DFT results

At the r2SCAN with HSE06 band edges level, a substitutional Ni impurity at the Al site (NiAl) in 2H-AlN (growth conditions giving the lowest defect formation energy) shows a formation energy with Fermi level at valence band top (charge +3) of 2.46 eV, a formation energy with Fermi level at valence band top (charge +2) of 1.97 eV, a formation energy with Fermi level at valence band top (charge +1) of 2.07 eV, a formation energy with Fermi level at valence band top (charge 0) of 2.85 eV, a formation energy with Fermi level at valence band top (charge -1) of 5.53 eV and a formation energy with Fermi level at valence band top (charge -2) of 10.34 eV.

According to r2SCAN+rVV10 with HSE06 band edges, N on S's site in Ag2Al2Te3S (C2) (in the growth that favours it most) has a formation energy with Fermi level at valence band top (charge 0) of 2.95 eV and a formation energy with Fermi level at valence band top (charge -1) of 3.02 eV.

According to r2SCAN with HSE06 band edges, a substitutional Ba impurity at the Sr site (BaSr) in beta-SrNH (growth conditions giving the lowest defect formation energy) has a formation energy with Fermi level at valence band top (charge +1) of 0.19 eV and a formation energy with Fermi level at valence band top (charge 0) of 0.41 eV.

According to r2SCAN with HSE06 band edges, Tm vacancy in RbTmO2 (R-3m) (in the growth that favours it most) has a formation energy with Fermi level at valence band top (charge +1) of 4.39 eV, a formation energy with Fermi level at valence band top (charge 0) of 5.34 eV, a formation energy with Fermi level at valence band top (charge -1) of 6.85 eV, a formation energy with Fermi level at valence band top (charge -2) of 7.18 eV and a formation energy with Fermi level at valence band top (charge -3) of 9.26 eV.

According to r2SCAN with HSE06 band edges, a substitutional F impurity at the Se site (FSe) in YScO₂Se (P2₁/m) (growth conditions giving the lowest defect formation energy) has a formation energy with Fermi level at valence band top (charge +1) of -0.83 eV, a formation energy with Fermi level at valence band top (charge 0) of 1.74 eV and a formation energy with Fermi level at valence band top (charge -1) of 4.96 eV.

According to r2SCAN with HSE06 band edges, Be on the Ge site (BeGe) in BeZnGe₂As₄ (I-4) (2b site (0, 0, 0.5), under growth conditions most favorable to the defect) (remark: further charges may be stable) has a formation energy with Fermi level at valence band top (charge 0) of 1.28 eV, a formation energy with Fermi level at valence band top (charge -1) of 1.31 eV and a formation energy with Fermi level at valence band top (charge -2) of 1.41 eV.

According to r2SCAN+rVV10 with HSE06 band edges, a vacancy on the Al sublattice (VAl) in MgAl₂Se₄ (R-3m) (growth conditions giving the lowest defect formation energy) (remark: further charges may be stable) has a formation energy with Fermi level at valence band top (charge +1) of 1.04 eV, a formation energy with Fermi level at valence band top (charge 0) of 1.77 eV, a formation energy with Fermi level at valence band top (charge -1) of 2.40 eV, a formation energy with Fermi level at valence band top (charge -2) of 3.42 eV and a formation energy with Fermi level at valence band top (charge -3) of 4.68 eV.

At the r2SCAN with HSE06 band edges level, Hf vacancy in HfZrO4 (P-4m2) (in the growth that favours it most) shows a formation energy with Fermi level at valence band top (charge +4) of -0.34 eV, a formation energy with Fermi level at valence band top (charge +3) of 1.08 eV, a formation energy with Fermi level at valence band top (charge +1) of 4.05 eV, a formation energy with Fermi level at valence band top (charge 0) of 5.86 eV, a formation energy with Fermi level at valence band top (charge -1) of 7.61 eV and a formation energy with Fermi level at valence band top (charge -2) of 9.70 eV.

At the r2SCAN with HSE06 band edges level, a substitutional Co impurity at the La site (CoLa) in La₃AgSiS₇ (P6₃) (growth conditions giving the lowest defect formation energy) (remark: further charges may be stable) shows a formation energy with Fermi level at valence band top (charge +2) of 1.85 eV, a formation energy with Fermi level at valence band top (charge +1) of 2.22 eV, a formation energy with Fermi level at valence band top (charge 0) of 2.86 eV, a formation energy with Fermi level at valence band top (charge -1) of 3.31 eV, a formation energy with Fermi level at valence band top (charge -2) of 5.33 eV and a formation energy with Fermi level at valence band top (charge -3) of 8.79 eV.

According to r2SCAN+rVV10 with HSE06 band edges, an In self-interstitial (Inᵢ) in In₂Se₃ (Cc) (growth conditions giving the lowest defect formation energy) has a formation energy with Fermi level at valence band top (charge +3) of -1.41 eV, a formation energy with Fermi level at valence band top (charge +1) of 0.67 eV and a formation energy with Fermi level at valence band top (charge 0) of 2.13 eV.

According to r2SCAN with HSE06 band edges, a N self-interstitial (Nᵢ) in Ba₂Si₅N₈ (Pmn2₁) (growth conditions giving the lowest defect formation energy) has a formation energy with Fermi level at valence band top (charge +1) of 3.18 eV, a formation energy with Fermi level at valence band top (charge 0) of 4.21 eV, a formation energy with Fermi level at valence band top (charge -1) of 6.38 eV, a formation energy with Fermi level at valence band top (charge -2) of 10.18 eV and a formation energy with Fermi level at valence band top (charge -3) of 13.23 eV.

At the r2SCAN+rVV10 with HSE06 band edges level, F vacancy in AsF5 (I4/m) (site 8h at 0.07 0.26 0, in the growth that favours it most) (remark: By its imaginary polar vibration the perfect crystal would distort at 0 K, and these numbers are for the undistorted form) shows a formation energy with Fermi level at valence band top (charge +1) of -2.77 eV, a formation energy with Fermi level at valence band top (charge 0) of 1.49 eV and a formation energy with Fermi level at valence band top (charge -1) of 6.01 eV.

According to r2SCAN with HSE06 band edges, interstitial N in ThNF (R-3m) (in the growth that favours it most) has a formation energy with Fermi level at valence band top (charge +1) of 2.38 eV, a formation energy with Fermi level at valence band top (charge 0) of 3.31 eV and a formation energy with Fermi level at valence band top (charge -1) of 4.32 eV.

According to r2SCAN+rVV10 with HSE06 band edges, a substitutional Li impurity at the Cd site (LiCd) in AgCd₂GaSe₄ (I-42m) (growth conditions giving the lowest defect formation energy) has a formation energy with Fermi level at valence band top (charge +1) of 1.57 eV, a formation energy with Fermi level at valence band top (charge 0) of 0.97 eV and a formation energy with Fermi level at valence band top (charge -1) of 1.03 eV.

At the r2SCAN with HSE06 band edges level, a S self-interstitial (Sᵢ) in epsilon-In₂S₃ (growth conditions giving the lowest defect formation energy) (remark: further charges may be stable) shows a formation energy with Fermi level at valence band top (charge +4) of -1.57 eV, a formation energy with Fermi level at valence band top (charge +3) of -1.00 eV, a formation energy with Fermi level at valence band top (charge +2) of -0.39 eV, a formation energy with Fermi level at valence band top (charge +1) of 0.77 eV and a formation energy with Fermi level at valence band top (charge 0) of 1.74 eV.

At the r2SCAN with HSE06 band edges level, a substitutional N impurity at the O site (NO) in La₂O₂(O₂) (C2/m) (Wyckoff position 4i (0.43, 0, 0.57), chemical potentials set by the decomposition products) shows a formation energy with Fermi level at valence band top (charge +1) of 1.42 eV, a formation energy with Fermi level at valence band top (charge 0) of 3.39 eV and a formation energy with Fermi level at valence band top (charge -1) of 6.16 eV.